DFT results

We ran r2SCAN+rVV10 shifted to the HSE06 gap on Fr₂CaAt₄ (space group I4/mmm, No. 139) and found that its onset of direct absorption at 1 per μm is 3.81 eV, its calculated onset above band gap is 0.15 eV, its onset of direct absorption at 10 per μm is 4.64 eV, its direct absorption at 589 nm is 0.00 per μm and its efficiency of an ideal solar cell 0.5 μm thick by direct absorption is 0.2 %.
When LuAlO3 (space group Pnma) is calculated with r2SCAN shifted to the HSE06 gap, the onset of direct absorption at 1 per μm is 7.80 eV, the calculated onset above band gap is 0.04 eV, the onset of direct absorption at 10 per μm is 8.12 eV, the direct absorption at 589 nm is 0.00 per μm and the efficiency of an ideal solar cell 0.5 μm thick by direct absorption is 0.0 %.